| formula | space group | case | functional | remark | result |
|---|---|---|---|---|---|
| Ag2MgSiSe4 | I-42m | - | r2SCAN+rVV10 | - | mean on site force constant (Ag) 54 N/m; mean on site force constant (Mg) 84 N/m; mean on site force constant (Si) 229 N/m; mean on site force constant (Se) 134 N/m |
| SiTiBAlOx glass (Si:Ti:B:Al = 69:13:11:7) | - | - | r2SCAN+rVV10 | a learned potential made the glass | mean Born charge (Al) 2.72 e; mean Born charge (B) 2.33 e; mean Born charge (O) -1.70 e; mean Born charge (Si) 3.34 e; mean Born charge (Ti) 3.92 e |
| MgAs2Se4 | C2/m | - | DFT (r2SCAN) | - | shear modulus 19.5 GPa; Young's modulus 48.2 GPa; Poisson ratio 0.23; density 4.92 g/cm³; hydrostatic bulk modulus 25.5 GPa; universal anisotropy index 1.8 |
| SiO2 (silica) | I-43m | T/K = 300 | DFT (r2SCAN) | - | frequency below which heat is carried (50%) 137 cm-1; frequency below which heat is carried (90%) 410 cm-1 |